Calculated properties

Formula; Symmetry; Method; Remark; Result
CsCuS6; P-1, triclinic; revPBE; it relaxed far from the starting structure; "cell volume 1171 Å³; number of atoms in the cell 32"
YPdAsO; P4/nmm, tetragonal; r²SCAN; -; unit cell volume (8 atoms) 134.2 Å³
RbLi6BiO6; R-3m, rhombohedral; GGA-PBE; -; cell volume V (hexagonal axes, Z = 3) 471.5 Å³
CaCu5In; Pnma; r²SCAN; -; "unit-cell volume 432.0 Å³; number of formula units Z 4"
rhombohedral LaAlO3; R-3c, rhombohedral; r²SCAN; -; cell volume (hexagonal axes, Z = 6) 327.3 Å³
KAgC2; P4/mmm, tetragonal; HSE; -; unit-cell volume (Z = 1) 99.17 Å³
K2RhPu3O12; P1, triclinic; r²SCAN+U; -; conventional cell volume (18 atoms) 314.1 Å³
Mo2CoCu; Pmm2, orthorhombic; PET-OMat-S (machine-learned potential); -; cell volume (Z = 1) 53.31 Å³
LuNbO4; P2/c; r²SCAN; -; "cell volume V 141.3 Å³; number of atoms in the cell 12"
MoCoNi; I4mm; GGA-PBE; -; unit cell volume (6 atoms) 74.36 Å³
CoNi4Pd3; I4/mmm; r²SCAN; -; volume of the conventional unit cell (16 atoms) 198.2 Å³
In2GaAlAs4; Cm, monoclinic; GGA-PBEsol; -; "volume of the conventional unit cell 406.3 Å³; number of atoms in the cell 16"
Ca5PdPt2; I4/mcm, tetragonal; r²SCAN; -; "cell volume 825.3 Å³; number of formula units Z 4"
RbFeTe2; C2/c; GGA-PBEsol; -; volume of the conventional unit cell (Z = 4) 524.6 Å³
Sc2SeP; P6_3/mmc, hexagonal; r²SCAN-L; -; volume of the conventional unit cell (8 atoms) 156.5 Å³
Cr3AgN; P-4m2, tetragonal; r²SCAN; -; "volume of the unit cell (Z = 1) 65.88 Å³; volume per atom 13.18 Å³"
ordered Ti0.5Zr0.5S2; C2/c, monoclinic; MACE-MPA-0+D3(BJ) (machine-learned potential); -; cell volume (24 atoms) 499.1 Å³
Ba2Al2WO8; P4bm, tetragonal; r²SCAN; -; "cell volume V (26 atoms) 403.3 Å³; volume per atom 15.51 Å³"
Sr2Zn2As3; C2/m, monoclinic; r²SCAN; -; "volume of the conventional unit cell 672.0 Å³; number of formula units Z 4"
SrGa2TiO6; P4/mmm, tetragonal; GGA-PBEsol; -; unit-cell volume (10 atoms) 107.5 Å³
YNi; Cmcm; GGA-PBE; -; "cell volume 162.3 Å³; number of atoms in the cell 8"
ScAlSe3; Cmc2_1, orthorhombic; HSE06+D3; -; "conventional cell volume (20 atoms) 475.6 Å³; volume per atom 23.78 Å³"
CsYCdN2; P-4m2, tetragonal; GGA-PBEsol; -; cell volume V (Z = 1) 119.3 Å³
HfNi4As4; P2_1/m, monoclinic; r²SCAN+rVV10; -; "unit-cell volume 268.9 Å³; number of formula units Z 2; volume per atom 14.94 Å³"
AuBSe2; P3m1, trigonal; PBE+D3(BJ); -; "unit-cell volume 76.07 Å³; number of atoms in the cell 4; volume per atom 19.02 Å³"
Ba2TiMoO6; Fm-3m, cubic; vdW-DF2; -; "unit cell volume (Z = 4) 562.7 Å³; volume per atom 14.07 Å³"
NbNiRuRh; Pmmm, orthorhombic; r²SCAN; -; unit cell volume (Z = 1) 54.84 Å³
CsGdCl4; P-1, triclinic; r²SCAN; -; unit-cell volume (12 atoms) 377.2 Å³
alpha-PbO; P4/nmm, tetragonal; PBE+D3(BJ); -; "cell volume V 81.12 Å³; number of formula units Z 2"
halite (NaCl); -; GGA-PBEsol; -; "unit cell volume 175.1 Å³; number of atoms in the cell 8; volume per atom 21.89 Å³"
LiFe2IO6; R3, rhombohedral; GGA-PBEsol; -; "volume of the conventional unit cell (hexagonal axes) 333.3 Å³; number of formula units Z 3"
ZrPd; Cmcm, orthorhombic; MS2; -; "cell volume 150.2 Å³; number of atoms in the cell 8"